Computed values

crystal & case & functional & remark & result \\
\hline
S in place of As or P at the interface of In0.5Ga0.5P on GaAs(001) & 1.56×10¹⁴ per cm² & r2SCAN & - & segregation energy (from the interior of GaAs) -0.22 eV; segregation energy (from the interior of In0.5Ga0.5P) 0.02 eV; partition energy (inside In0.5Ga0.5P less inside GaAs) -0.24 eV \\
Si-on-Si0.75Ge0.25(001) heterojunction with Al incorporated on an interfacial Ge or Si lattice site & 0.83 x 10^14 cm^-2 & r2SCAN & the alloy is an ordered stand-in & segregation energy (from the interior of Si0.75Ge0.25) 0.03 eV; segregation energy (from the interior of Si) -0.12 eV \\
Al substituting for Si at the NiSi(100)/Si(111) interface & 1.3 x 10^14 cm^-2 & HSE06 & the contact is strongly strained; the reference site may not be converged; an idealized interface; the same calculation in r2SCAN failed its lab check & segregation energy (from the interior of Si) -1.79 eV; segregation energy (from the interior of NiSi) -0.44 eV; partition energy (inside NiSi less inside Si) -1.34 eV \\
Te substituting for Si at the C54-TiSi2(010)/Si(001) interface & 1.35 x 10^14 cm^-2 & HSE06 & a nearly equal site gives another shift; the contact is strongly strained; an idealized interface; the same calculation in r2SCAN failed its lab check & segregation energy (from the interior of Si) -2.26 eV; segregation energy (from the interior of C54-TiSi2) -0.70 eV; partition energy (inside C54-TiSi2 less inside Si) -1.56 eV \\
Zr in place of Pt at the interface of PtSi(110) on Si0.5Ge0.5(111) & 0.63×10¹⁴ per cm² & r2SCAN & another sort of site lies lower; an idealized interface; this method failed its lab check & segregation energy (from the interior of PtSi) -0.91 eV \\
H_i at the C49-TiSi2(131)/Si(111) interface & 1.3 x 10^14 cm^-2 & r2SCAN & an idealized interface; this method failed its lab check & segregation energy (from the interior of Si) -1.65 eV; segregation energy (from the interior of C49-TiSi2) -1.16 eV; partition energy (inside C49-TiSi2 less inside Si) -0.48 eV; shift of the electron barrier (doped less clean) -0.03 eV \\
As_Si substitutional impurity at the Pt2Si(001)∥Si(001) interface & 1.69 x 10^14 cm^-2 & r2SCAN & the contact is strongly strained; an idealized interface; this method failed its lab check & segregation energy (from the interior of Si) -0.23 eV; segregation energy (from the interior of Pt2Si) -1.57 eV; partition energy (inside Pt2Si less inside Si) 1.34 eV \\
Ga substituting for Si at the PtSi(110)/Si(111) interface & 1.3 x 10^14 cm^-2 & r2SCAN & an idealized interface; this method failed its lab check & segregation energy (from the interior of Si) -1.20 eV; segregation energy (from the interior of PtSi) -0.14 eV; partition energy (inside PtSi less inside Si) -1.07 eV; shift of the electron barrier (doped less clean) 0.07 eV \\